- ordered MgSn0.5Ge0.5P2 in I-4, tetragonal, vacancy on the P sublattice: DD-RSH-CAM (−/0) defect level above the top of the valence band 1.37 eV, (−/0) defect level below the bottom of the conduction band 1.04 eV
- Sc3Ga5O12 in Ia-3d, cubic, substitutional Mn on the Sc site: HSE (+/2+) defect level above the top of the valence band 0.13 eV, (+/2+) defect level below the bottom of the conduction band 5.32 eV, (0/+) defect level above the top of the valence band 1.04 eV, (0/+) defect level below the bottom of the conduction band 4.41 eV, (−/0) defect level above the top of the valence band 1.89 eV, (−/0) defect level below the bottom of the conduction band 3.55 eV
- Rb2Li14Pb3O14 in Immm, orthorhombic, substitutional N on the O site, site 8l at 0 0.19 0.37: DD-RSH-CAM (remark: further charges may be stable) (2+/3+) defect level above the top of the valence band 2.12 eV, (2+/3+) defect level below the bottom of the conduction band 2.89 eV, (+/2+) defect level above the top of the valence band 2.25 eV, (+/2+) defect level below the bottom of the conduction band 2.76 eV, (0/+) defect level above the top of the valence band 2.36 eV, (0/+) defect level below the bottom of the conduction band 2.65 eV
- wurtzite AlN in P63mc, Ca on Al's site next to Zn on Al's site: HSE (0/+) defect level above the top of the valence band 0.41 eV, (0/+) defect level below the bottom of the conduction band 5.19 eV, (−/0) defect level above the top of the valence band 0.91 eV, (−/0) defect level below the bottom of the conduction band 4.69 eV, (2−/−) defect level above the top of the valence band 1.98 eV, (2−/−) defect level below the bottom of the conduction band 3.62 eV
- tetragonal double perovskite barium yttrium tantalate, vacancy on the O sublattice, site 4e at 0 0 0.26: HSE (remark: further charges may be stable) (+/2+) defect level above the top of the valence band 3.51 eV, (+/2+) defect level below the bottom of the conduction band 1.55 eV, (0/+) defect level above the top of the valence band 4.30 eV, (0/+) defect level below the bottom of the conduction band 0.76 eV
- Al2Si2O7 in C2/c, monoclinic, substitutional N on the O site, site 8f at 0.22 0.27 0.37: HSE (remark: further charges may be stable) (−/0) defect level above the top of the valence band 2.88 eV, (−/0) defect level below the bottom of the conduction band 4.31 eV
- 15R-zinc sulfide in R3m, rhombohedral, H interstitial: r²SCAN with HSE06 band edges (−/+) defect level above the top of the valence band 2.13 eV, (−/+) defect level below the bottom of the conduction band 1.29 eV
- Zn2AlO2N in Cmc2_1, orthorhombic, O antisite on the N site: HSE (0/+) defect level above the top of the valence band 3.26 eV, (0/+) defect level below the bottom of the conduction band 0.05 eV
- BeZnSn2As4 in I-4, tetragonal, substitutional O on the As site: r²SCAN with HSE06 band edges (remark: further charges may be stable) (−/+) defect level above the top of the valence band 0.33 eV, (−/+) defect level below the bottom of the conduction band 0.82 eV
- BaPdTeO6 in P312, trigonal, Te antisite on the Pd site: r²SCAN with HSE06 band edges (remark: further charges may be stable) (0/2+) defect level above the top of the valence band 2.27 eV, (0/2+) defect level below the bottom of the conduction band 1.05 eV
- KZn2(BO3)Cl2 in R32, rhombohedral, vacancy on the B sublattice: HSE (2−/−) defect level above the top of the valence band 3.25 eV, (2−/−) defect level below the bottom of the conduction band 2.34 eV, (3−/2−) defect level above the top of the valence band 4.74 eV, (3−/2−) defect level below the bottom of the conduction band 0.85 eV
- chalcopyrite ZnSnN2 in I-42d, Al on Sn's site: r²SCAN with HSE06 band edges (−/0) defect level above the top of the valence band 0.05 eV, (−/0) defect level below the bottom of the conduction band 1.12 eV